BaHfCr2O7 (Imma) by hybrid DFT (HSE06) (remark: another spin order may be lower) → total spin moment 4.00 μB/formula unit
Ag2V3TiZr6 (No. 107) by DFT (r2SCAN) (remark: doubtful; another spin order may be lower) → net magnetic moment 4.58 μB/formula unit
CoLi2Cl4 (No. 65) by r²SCAN+U → net moment 0.00 μB/formula unit
Au7Pd5 (No. 65) by DFT (r2SCAN) → net magnetic moment per f.u. 0.00 μB
Fe2Ti (No. 227) by DFT-PBEsol → net moment 2.26 μB/formula unit
Ni2Zr3B2N3 (I4/mmm) by DFT (r2SCAN) → magnetic moment 0.00 μB/formula unit
Hf2VS3Se3 (No. 156) by DFT-PBEsol (remark: another spin order may be lower) → net magnetic moment 1.02 μB/formula unit
Pt2Co3AgAl6 (P-3m1) by DFT-PBE (remark: another spin order may be lower) → total magnetic moment 1.34 μB/formula unit
Ba15SrCu8O24 (C2) by r²SCAN+U → total magnetic moment per formula unit 0.00 μB
InPd2Ti2 (No. 127) by DFT (r2SCAN) (remark: the magnetic order is undecided) → net moment 0.46 μB/formula unit
PdFeSc4 (No. 15) by DFT (r2SCAN) → net moment per formula unit 0.00 μB
S3I (No. 12) by r²SCAN+D4 → magnetic moment 0.00 μB/formula unit